{"compound": "a-C–H (53 at.% C and 47 at.% H, 1.506 g/cm3)", "method": "r2SCAN+rVV10", "remark": "a learned potential made the glass", "vibrational specific heat (harmonic, T = 500 K) [J/g·K]": 1.83, "vibrational specific heat (harmonic, T = 600 K) [J/g·K]": 2.09}
{"compound": "Au-Ga-Bi compound Au₄GaBi₅", "space_group": "C2/m, #12", "method": "r2SCAN+rVV10", "real part of the dielectric constant at a wavelength of 633 nm": -20, "imaginary dielectric function ε_2(633 nm)": 26}